{"formula": "SiO₂", "sg": "P1, #1", "case": "point defect Nb_Si (site 2 of 4), 12.5% Nb", "xc": "r2SCAN", "remark": "doubtful: differences from other cells or methods may come from unequal k-meshes, smearings or other settings", "largest atomic spin magnetic moment [μ_B]": 0.705}
{"formula": "MgSc2Zr", "sg": "P4mm", "xc": "sX-LDA", "theoretical Eg [eV]": 0.00}
{"formula": "ZrOSCl₆", "sg": "P2₁/c, #14", "xc": "r2SCAN+rVV10", "remark": "elastically unstable", "stiffness coefficient c11 [GPa]": 18.0, "stiffness coefficient c12 [GPa]": 3.6, "stiffness coefficient c13 [GPa]": 4.7, "stiffness coefficient c22 [GPa]": 13.2, "stiffness coefficient c23 [GPa]": 5.4, "stiffness coefficient c33 [GPa]": 17.1}
{"formula": "calcium-ferrite-type CaGa₂O₄", "case": "point defect K_Ca", "xc": "the study of a defect in DD-RSH-CAM (with r2SCAN's lattice and size correction)", "DD-RSH-CAM donor ionization energy [eV]": 4.34, "defect acceptor level above the VBM (DD-RSH-CAM) [eV]": 2.06, "deepest defect level from the nearest band edge (DD-RSH-CAM) [eV]": 2.06}
{"formula": "Ag₃MgF₆", "sg": "P2₁/c, #14", "xc": "r2SCAN", "high-frequency edge of the phonon DOS [cm-1]": 513, "maximum ωLO(Γ) [cm-1]": 513}
{"formula": "La₆InSi₂", "sg": "Immm, #71", "xc": "r2SCAN", "average volume per atom [Å³/atom]": 31.5}
{"formula": "MgFeRhIr", "sg": "F-43m, #216", "xc": "r2SCAN", "Fe 3d PDOS at EF (states/eV/Fe atom)": 0.21, "Rh 4d PDOS at EF (states/eV/Rh atom)": 0.41, "Ir 5d PDOS at EF (states/eV/Ir atom)": 0.45}
{"formula": "Rb₃Mn₂Br₈", "sg": "R-3m, #166", "xc": "r2SCAN+U+rVV10", "mean Rb Bader volume [Å^3]": 29.9, "mean Mn Bader volume [Å^3]": 14.0, "mean Br Bader volume [Å^3]": 41.9}
{"formula": "MoTaSe4", "sg": "P-6m2", "xc": "HSE06+D3(BJ)", "frequency of the lowest Γ-point optical mode (negative values denote imaginary frequencies) [cm-1]": 29.25}
{"formula": "Fr2TlBr4", "sg": "I4/mmm", "xc": "r2SCAN+rVV10", "Re(ε) at 633 nm": 3.5, "Im(ε) at 633 nm": 0.89}
{"formula": "In₁₂Sn₃Sb", "sg": "P4/mmm, #123", "xc": "r2SCAN", "mean In Bader volume [Å^3]": 25.9, "mean Sn Bader volume [Å^3]": 29.1, "mean Sb Bader volume [Å^3]": 32.4}
{"formula": "Y₃Pt₈Ag", "sg": "R3m, #160", "xc": "r2SCAN", "per-atom electron population of the occupied Y(4d) states": 2.0, "band center ε_4d − EF of occupied Y states [eV]": -3.17, "per-atom electron population of the occupied Pt(5d) states": 9.0, "band center ε_5d − EF of occupied Pt states [eV]": -3.49, "per-atom electron population of the occupied Ag(4d) states": 9.8, "band center ε_4d − EF of occupied Ag states [eV]": -4.49}
{"formula": "Cd₂Zn₂Se₃Te", "sg": "Pm, #6", "xc": "Stillinger-Weber (force field)", "B0 [GPa]": 60}
{"formula": "Li₂SrBr₄", "sg": "Pnma, #62", "xc": "r2SCAN", "net magnetic moment μ [μ_B/atom]": 0.00}
{"formula": "Cd₃ZnS₄", "sg": "R-3m, #166", "case": "at 12 GPa", "xc": "WC", "average volume per atom [Å³/atom]": 16.9}
{"formula": "Ca₂Ge₂Sb", "sg": "P4/mbm, #127", "xc": "HSE06", "theoretical band gap including spin-orbit coupling [eV]": 0.00}
{"formula": "Mg₂CuGa₈", "sg": "P4/mmm, #123", "xc": "r2SCAN", "ρλ figure of merit along the worst transport axis [×10⁻¹⁶ Ω m²]": 9.75}
{"formula": "La₂Mo₃O₁₂", "sg": "C2/c, #15", "xc": "r2SCAN+U", "rigidity modulus [GPa]": 29, "Young's modulus of elasticity [GPa]": 74}
{"formula": "brownmillerite Ba₂In₂O₅", "xc": "r2SCAN", "electron effective mass along [100] [m₀]": 0.26, "conduction-band effective mass along b [m₀]": 0.30, "me*[001] [m₀]": 0.31}
{"formula": "Ba₂Cd₂As₃", "sg": "C2/m, #12", "xc": "r2SCAN+SOC", "remark": "The undoped crystal's own electrons and holes change the coefficient by 10 μV/K or more up to 10¹⁹ per cm³ at 600 K and up to 10¹⁹ at 900 K, and the second set's often at heavier doping and lower temperature too. Those values, of which some even have their sign reversed, hang on the gap, and on giving electrons and holes the same relaxation time. r2SCAN usually makes a gap too narrow. HSE06 gives these bands a gap of 0.65 eV", "intrinsic charge-carrier density (ni, 300 K) [per cm³]": 1.9e+16, "intrinsic charge-carrier density (ni, 600 K) [per cm³]": 1.6e+18, "intrinsic charge-carrier density (ni, 900 K) [per cm³]": 9.4e+18}
{"formula": "α-SrCN2", "sg": "Pnma", "case": "holes", "xc": "HSE06+SOC", "Seebeck coefficient α for a doping density of 1e+18/cm³ at 300 K [uV/K]": 612, "Seebeck coefficient α for a doping density of 1e+19/cm³ at 300 K [uV/K]": 414, "Seebeck coefficient α for a doping density of 1e+20/cm³ at 300 K [uV/K]": 219, "Seebeck coefficient α for a doping density of 1e+21/cm³ at 300 K [uV/K]": 93}
{"formula": "CsKLiBi", "sg": "R3m, #160", "xc": "PBEsol", "remark": "without LO-TO splitting", "maximum zone-center phonon frequency (no LO-TO splitting) [cm-1]": 241}
{"formula": "Ba₂Ag₃GaGe₄", "sg": "P-4m2, #115", "xc": "r2SCAN", "Ba 5d PDOS at EF (states/eV/Ba atom)": 0.39, "Ag 4d PDOS at EF (states/eV/Ag atom)": 0.11, "Ga 4s PDOS at EF (states/eV/Ga atom)": 0.091, "Ga 4p PDOS at EF (states/eV/Ga atom)": 0.16, "Ge 4s PDOS at EF (states/eV/Ge atom)": 0.045, "Ge 4p PDOS at EF (states/eV/Ge atom)": 0.59}
{"formula": "Ag₂CdGeTe₄", "sg": "I-4, #82", "case": "(001) surface plane", "xc": "r2SCAN", "surface energy γ [J/m2]": 0.36}